First-principles data

1. Zr5Si4 (R-3m), +2.25% biaxial strain in the (0001) plane: PBEsol density of states within about 0.2 eV of the Fermi level 0.388 states/eV per atom, mean in-plane stress, positive in tension 1.537 GPa
2. SrRuRhSi2 (I-4m2): r2SCAN density of states within about 0.2 eV of the Fermi level 0.413 states/eV per atom, Drude plasma energy (mean over directions) 3.972 eV, Drude plasma energy (in the basal plane) 3.440 eV, Drude plasma energy (along c) 4.866 eV, resistivity times mean free path, ρλ (mean over directions) 16.95 10⁻¹⁶ Ω m², resistivity times mean free path, ρλ (in the basal plane) 21.07 10⁻¹⁶ Ω m²
3. tetragonal Co2Pt3Ni2 (I4mm, No. 107), ε = +2.4% along [110], all other strain components zero: r2SCAN (remark: doubtful: the cells may be in different spin or electronic states, so their differences needn't come from the stated change) density of states within about 0.2 eV of the Fermi level 0.984 states/eV per atom, spin polarisation near the Fermi level -66.04 %, largest spin moment on one atom 2.219 μB, energy relative to the unstrained cell 9.323 meV/atom, uniaxial stress, positive in tension 7.147 GPa
4. tetragonal CaLa2YRu (P4/mmm, No. 123): TPSS density of states within about 0.2 eV of the Fermi level 1.058 states/eV per atom
5. tetragonal Tl5AgO2Te (P4/mmm, No. 123): GAM density of states within about 0.2 eV of the Fermi level 0.218 states/eV per atom
6. orthorhombic Au3In2Sb(010) slab (Cmcm, No. 63), thickness t = 11.1 Å: HSE06 (remark: doubtful) density of states within about 0.2 eV of the Fermi level 0.390 states/eV per atom
7. cubic V3TaN (Pm-3m, No. 221): HSE06 density of states within about 0.2 eV of the Fermi level 0.681 states/eV per atom
8. TiO (P-62m), -0.8% biaxial strain in the (10-10) plane: LDA density of states within about 0.2 eV of the Fermi level 0.141 states/eV per atom, energy relative to the unstrained cell 2.024 meV/atom, mean in-plane stress, positive in tension -4.175 GPa